Calculated properties

Crystal	Space group	System	Theory	Remark	Result
orthorhombic hafnium copper silicide (HfCuSi)	Pnma, orthorhombic	-	r²SCAN	-	stiffness coefficient c11 277 GPa; stiffness coefficient c12 115 GPa; stiffness coefficient c13 93.1 GPa; stiffness coefficient c22 271 GPa; stiffness coefficient c23 129 GPa; stiffness coefficient c33 266 GPa
tetragonal zirconium palladium bismuth antimonide (Zr3Pd4Bi2Sb2)	I-42m, tetragonal	-	r²SCAN	-	energy above the convex hull 0.0 meV per atom; E_coh 4.64 eV per atom; calculated density 8.69 g/cm3; energy of formation including the spin-orbit interaction -0.700 eV per atom
tetragonal CePaN2Se	I4mm, tetragonal	-	r²SCAN	-	E_coh 6.51 eV per atom; calculated density 8.42 g/cm3; energy of formation including the spin-orbit interaction -2.034 eV per atom
tetragonal magnesium zirconium nitride (MgZrN2)	I4_1/amd, tetragonal	-	a search for surface states (r²SCAN)	may differ on a face or cut of like energy	calculated energy depth to which empty surface states extend into the bandgap 0.00 eV; calculated extent of occupied surface states into the band gap 0.33 eV; calculated energy range of the band gap covered by surface states 0.33 eV
a-Si51C9N31H9 (density 2.381 g/cm³)	-	-	r²SCAN with HSE06's shift	a learned potential made the glass; this method failed a lab check: refractive index	n (λ = 633 nm) 2.528
wurtzite cadmium monosulfide	P6_3mc, hexagonal	S_Cd center	DD-RSH-CAM	further charges may be stable	(2-/0) thermodynamic transition level above the valence band edge 2.38 eV; (2-/0) thermodynamic transition level below the conduction band edge 0.44 eV
trigonal Si3C	P-3m1, trigonal	+3% strain applied along the [11-20] axis	HSE12s	-	near-Fermi-level density of states (DOS, window half-width ≈ 0.2 eV) 0.103 states/eV per atom; total energy per atom referenced to zero strain 7.154 meV per atom; σ (uniaxial, tension positive) 5.468 GPa
SrTi2HfO6	P4/mmm	-	MACE-MPA-0 (machine-learned potential)	-	heat of formation -2.88 eV per atom
tetragonal intermetallic HfCrAg	P4/nmm, tetragonal	in the unit cell of HfNbAg	HSE	-	calculated band gap 0.00 eV
orthorhombic intermetallic Ca3YLu2Rh6	Cmmm, orthorhombic	-	r²SCAN+rVV10	-	near-Fermi-level density of states (DOS, window half-width ≈ 0.4 eV) 0.356 states/eV per atom
rhombohedral potassium thallium iodide (KTlI2)	R-3m, rhombohedral	(11-20) surface, 9.8-Å-thick slab	GGA-PBEsol	-	valence band maximum below the vacuum level 5.21 eV
Al2Pd3Zn	P4/mmm	on the lattice of Mg2Pd3Zn	HSE	without LO-TO splitting	ω_max(Γ) 263 cm-1
monoclinic Sr2SiTe2Se2	P2_1/m, monoclinic	-	r²SCAN+rVV10	-	root-mean-square displacement of strontium atoms along a at 298 K 0.128 Å; Sr rms displacement from equilibrium along b, ⟨u_b²⟩^(1/2), at 298 K 0.148 Å; root-mean-square displacement of strontium along the c axis at 298 K 0.107 Å; root-mean-square displacement of silicon atoms along a at 298 K 0.104 Å; Si rms displacement from equilibrium along b, ⟨u_b²⟩^(1/2), at 298 K 0.105 Å; root-mean-square displacement of silicon along the c axis at 298 K 0.106 Å
cubic yttrium sesquioxide	Ia-3, cubic	Ca_Y–Ge_Y complex	HSE	some electrons of Ca_Y–Ge_Y(-4) may be the host's own; shallow levels aren't counted	most negative stable charge state -4 e
rhombohedral silver chromium disulfide	R3m, rhombohedral	-	r²SCAN	-	average Bader charge of Ag 0.44 e; average Bader charge of Cr 1.41 e; average Bader charge of S -0.92 e
orthorhombic Rb2SeOF4	Cmcm, orthorhombic	-	r²SCAN shifted to the HSE06 gap	-	n(0) 1.58; high-frequency dielectric constant 2.49; 589 nm refractive index 1.59; Δn(λ → ∞) 0.065; birefringence Δn at 589 nm 0.070; ν_d 48
RbCeAgSe3	Cmcm	-	r²SCAN+rVV10	-	energy above the convex hull 0.0 meV per atom; E_coh 4.18 eV per atom; calculated density 5.52 g/cm3
rhombohedral CaB2SiO6	R-3, rhombohedral	(11-20) biaxial strain, ε_∥ = +2%, ε_⊥ = 0	GGA-PBEsol	-	calculated E_g (direct) 5.895 eV
trigonal intermetallic CaY	P3m1, trigonal	-	r²SCAN	-	heat of formation 0.06 eV per atom
monoclinic Hf2(PO4)2(SO4)	Cc, monoclinic	-	r²SCAN	-	stiffness coefficient c11 170 GPa; stiffness coefficient c12 84.3 GPa; stiffness coefficient c13 68.0 GPa; stiffness coefficient c22 168 GPa; stiffness coefficient c23 67.0 GPa; stiffness coefficient c33 65.5 GPa
triclinic Cu2C4N2H3SCl	P-1, triclinic	-	r²SCAN+rVV10	-	shear modulus G 8.7 GPa; Young modulus 23.2 GPa; Poisson ratio (ν) 0.33; calculated density 2.98 g/cm3; bulk modulus under hydrostatic loading 17.6 GPa; universal anisotropy index (5G_V/G_R + K_V/K_R − 6) 7.8
CaO2	C2/c	(010) surface, 5.3 Å film	HSE	-	E_vac − E_CBM 1.15 eV
tetragonal bismuth chromium tungsten oxide (BiCrWO6)	P4_2nm, tetragonal	-	r²SCAN+U	-	bulk-to-shear modulus ratio 2.44; P-wave velocity V_P 5.90 km s⁻¹; transverse wave speed c_T 3.04 km s⁻¹; Debye sound velocity v_D 3.40 km s⁻¹; Debye characteristic temperature 438 K; κ_ph,min 1.2 W m-1 K-1
monoclinic Sb3S4	P2_1/m, monoclinic	-	r²SCAN+rVV10	-	calculated density 4.55 g/cm3; E_hull (compound itself excluded from the hull) 33 meV per atom; E_coh 3.23 eV per atom
orthorhombic niobium boride (Nb5B6)	Cmmm, orthorhombic	-	r²SCAN	-	atomic volume 10.8 Å³/atom
monoclinic NbTaW4CN5	Pm, monoclinic	-	optB88-vdW	-	near-Fermi-level density of states (DOS, window half-width ≈ 0.4 eV) 0.370 states/eV per atom
orthorhombic strontium manganese sulfide (Sr2MnS3)	Pnma, orthorhombic	-	r²SCAN	-	stiffness coefficient c11 79.5 GPa; stiffness coefficient c12 35.2 GPa; stiffness coefficient c13 35.2 GPa; stiffness coefficient c22 98.4 GPa; stiffness coefficient c23 29.7 GPa; stiffness coefficient c33 83.0 GPa
orthorhombic calcium copper rhodium nitride (Ca2CuRhN2)	Pmmm, orthorhombic	-	r²SCAN	-	ρλ along the worst axis 267 ×10⁻¹⁶ Ω m²
rhombohedral actinium magnesium antimonide (AcMg3Sb3)	R-3, rhombohedral	-	r²SCAN+rVV10	-	energy above the convex hull 0.0 meV per atom; E_coh 3.31 eV per atom; calculated density 4.90 g/cm3; energy of formation including the spin-orbit interaction -0.784 eV per atom
Cd4Te3S	P-4m2	-	r²SCAN+rVV10	-	net magnetization 0.00 Bohr magnetons per atom
HfSTe	P21/m	neutral S interstitial, 24-atom cell, from the pure elements	PET-OMAD-S+D3(BJ) (machine-learned potential)	-	formation energy 1.16 eV
rhombohedral sodium samarium selenide (NaSmSe2)	R-3m, rhombohedral	V_Na center	HSE	further charges may be stable; 4f levels left out	(1-/1+) thermodynamic transition level above the valence band edge 0.12 eV; (1-/1+) thermodynamic transition level below the conduction band edge 2.42 eV